Computed values

Compound & Symmetry & System & measured & Theory & Remark & Result \\
\hline
LaCu2InO5 & Pnma & - & - & r²SCAN & - & calculated energy gap 1.2 eV \\
KSr3IrO6 & R-3c & - & - & r²SCAN & - & nearest-neighbour Ir–O distance 2.00 Å; nearest-neighbour Sr–O distance 2.56 Å; nearest-neighbour K–O distance 2.57 Å \\
TaAu & P4/nmm & - & - & r²SCAN & - & electron occupation of the 5d subshell per tantalum atom 4.0; occupied Ta 5d band centre relative to EF -2.30 eV; electron occupation of the 5d subshell per gold atom 9.6; occupied Au 5d band centre relative to EF -5.09 eV \\
hexagonal La2O3 & P-3m1 & complex formed by substitutional F on the O site and a La monovacancy & - & r²SCAN & the host may rearrange around F_O–v_La(0); F_O–v_La can rearrange into a lower defect & ε(0/2−) − Ev 0.60 eV \\
Zn4SeS3 & R3m & substitutional Li on the Zn site, 3a position (0, 0, 0.75), optimal growth conditions for forming this defect & - & r2SCAN with HSE06 band edges & - & formation energy (charge +1, Fermi level at VBM) 1.74 eV; formation energy (charge 0, Fermi level at VBM) 0.99 eV; formation energy (charge -1, Fermi level at VBM) 1.12 eV \\
Bi14O16(SeO4)5 & C2 & O monovacancy, Wyckoff site 4c, atomic coordinates 0.23, 0.22, 0.31 & - & DD-RSH-CAM & further charges may be stable & ε(2+/0) − Ev 3.35 eV; Ec − ε(2+/0) 1.39 eV \\
Bi2MgPtO6 & P2_1/c & at T = 600 K & - & r²SCAN & - & 50% thermal conductivity accumulation frequency 42 cm^-1; 90% thermal conductivity accumulation frequency 152 cm^-1 \\
Y2SnS4 & C2/m & - & - & r2SCAN+rVV10 and r2SCAN & - & valence-band Fröhlich constant 2.10; E_bind of the hole polaron 61 meV; hole-polaron mass m_pol 0.96 m_0; mean longitudinal optical phonon energy 29 meV \\
Ta2Si & I4/mcm & substitutional Mg on the Si site, 12.5% Mg doping & - & LDA & - & average DOS within approximately ±0.4 eV of the Fermi level 0.628 states/eV per atom \\
RhPS & Pca2_1 & light: 405, lifetime: 1, gap: G0W0, bands: semilocal & - & a photovoltaic cell's simulation (drift-diffusion, with G0W0's gap and AMSET on r2SCAN's bands) & - & optical-to-electrical conversion efficiency under 405 nm laser irradiation 47.2 %; open-circuit voltage (VOC) at a laser wavelength of 405 nm 1.64 V; short-circuit current density Jsc normalized to laser irradiance at 405 nm 327 mA/W; FF under 405 nm laser irradiation 88 % \\
MgHfPt2Sb2 & I-42d & - & - & r2SCAN with spin–orbit coupling & The undoped crystal's own electrons and holes change the coefficient by 10 μV/K or more up to 10¹⁹ per cm³ at 300 K, up to 10¹⁹ at 600 K and up to 10²⁰ at 900 K, and the second set's often at heavier doping and lower temperature too. Those values hang on the gap, and on giving electrons and holes the same relaxation time. HSE06 gives these bands a gap of 0.07 eV & undoped Seebeck coefficient α at 300 K (scattering rate ∝ DOS) -102 μV/K; undoped Seebeck coefficient α at 600 K (scattering rate ∝ DOS) -61 μV/K; undoped Seebeck coefficient α at 900 K (scattering rate ∝ DOS) -37 μV/K \\
wurtzite SiGe & P6_3mc & - & - & r²SCAN & - & atomic volume 21 Å³ per atom \\
Nb & Fd-3m & - & Nb (bcc, Im-3m): Debye temperature = 265 K & ADP (force field) & - & θD from elastic constants 307.9 K \\
LaScNi2As2 & P-3m1 & - & - & r²SCAN & - & real part of the dielectric function at 633 nm 9.0; imaginary part of the dielectric function at 633 nm 17 \\
TiNbMoZn & P4mm & -3% uniaxial strain along [001], other dimensions held & - & HSE & - & calculated energy gap 0.0 eV \\
Ta2C/6H-SiC(000-1) Schottky contact & - & - & - & r2SCAN with HSE06 band edges & this method failed its lab check & Ec − EF at the interface 0.08 eV; EF − Ev at the interface 2.83 eV \\
TiO2(100) (P4_2/mnm)/orthorhombic MgB4(101) heterojunction & - & - & - & r2SCAN+rVV10 with HSE06 band edges & - & valence band lineup (TiO2 measured from MgB4) -3.24 eV; conduction band lineup (TiO2 measured from MgB4) -0.538 eV \\
Li2Cd3(SeO3)4 & P-1 & - & - & r²SCAN & - & nearest-neighbour Se–O distance 1.66 Å; nearest-neighbour Li–O distance 1.94 Å; nearest-neighbour Cd–O distance 2.22 Å \\
Sc4BiP2 & Cmcm & - & - & r²SCAN & - & mean net atomic charge of Sc from Bader analysis 1.45 e; mean net atomic charge of Bi from Bader analysis -1.73 e; mean net atomic charge of P from Bader analysis -2.03 e \\
CaSnS3 & R-3 & at 300 K & - & r²SCAN & - & phonon thermal conductivity in the a direction inside one 100 nm grain 2.5 W/(m·K); single-grain lattice thermal conductivity κl (b axis, 100 nm grain) 2.5 W/(m·K); lattice contribution to the thermal conductivity along c within one grain of size 100 nm 2.1 W/(m·K) \\
double perovskite Sr2CaWO6 (100) & P2_1/c & - & - & r²SCAN & - & E_surf 1.3 J/m² \\
Ni7Pt & Fm-3m & - & - & r²SCAN & without LO-TO splitting & highest Γ-point phonon frequency 298 cm^-1 \\
Ca3PbS4 & P2_1/m & - & - & r²SCAN & - & atomic volume 24 Å³ per atom \\
LaB2O4Cl (001) & P-1 & top layer Cl, then La, from the bulk band edges & - & HSE & - & surface ionization energy 8.9 eV \\
Mn17Fe12 & I-43m & - & - & r²SCAN & - & heat of formation 0.1 eV per atom \\
film of tetragonal FePt(101) on rhombohedral PdCoO2(01-12) & - & - & - & r2SCAN+rVV10 & - & work of separation per unit area 2.46 J/m²; shortest film–substrate distance 1.90 Å; contact potential difference Φ(FePt) − Φ(PdCoO2) -0.269 eV \\
Al2VTe4 & R-3m & - & - & r2SCAN+rVV10 & - & energy barrier for interlayer sliding 1.43 meV Å⁻²; barrier height for layer gliding (at the higher-barrier gap where there are two) 1.43 meV Å⁻² \\
GaSb2Te2Cl4 & P-1 & - & - & r2SCAN+rVV10 & - & occupied Cl 3p band center relative to the valence band maximum -3.49 eV \\
LaTi2Ni & P4/mmm & - & - & PET-OMat-S (machine-learned potential) & - & c44 30.48 GPa; Poisson's ratio from the Hill-averaged bulk and shear moduli 0.288; aggregate compressional wave velocity VP 4.270 km/s; polycrystalline transverse sound velocity 2.331 km/s; θD from elastic constants 289.9 K \\
pašavaite (Pd3Pb2Te2) & - & - & density = 9.9 g/cm³ (pašavaite, orthorhombic) & r²SCAN & - & density ρ 9.58 g/cm3; energy of cohesion 3.62 eV per atom; DOS at EF 0.227 per eV per atom \\
Ag2Nb4O11 & R-3c & - & - & r²SCAN & - & electron density-of-states effective mass 7.5 m_0; effective DOS Nc (T = 300 K) 5.1e+20 cm⁻³; energy difference between the first and second conduction bands 0.00 eV; hole mass 4.0 m_0; density-of-states mass md* for holes 8.8 m_0; VB effective density of states at 300 K 6.6e+20 cm⁻³ \\
Mg5Se3 & R-3m & - & - & r2SCAN+rVV10 & - & heat of formation -1.0 eV per atom \\